{"formula": "KTeO3F", "sg": "P21/c", "xc": "derived from HSE06, and from the study of self-trapping (r²SCAN+rVV10, with the carrier's self-interaction removed), with any spin-orbit correction", "calculated conduction band minimum relative to the small hole polaron level, with any spin-orbit correction to Eg [eV]": 1.76}